Compound & Symmetry & Theory & Result \\
\hline
InCuTh & F-43m & r2SCAN & absorptive part of the interband relative permittivity at 0.5 eV 32; absorptive part of the interband relative permittivity at 0.75 eV 27; absorptive part of the interband relative permittivity at 1 eV 24; absorptive part of the interband relative permittivity at 1.25 eV 23; absorptive part of the interband relative permittivity at 1.5 eV 26; absorptive part of the interband relative permittivity at 2 eV 18 \\
Mg3SiO & C2/c & r2SCAN+rVV10 & B$_0$ 58 GPa \\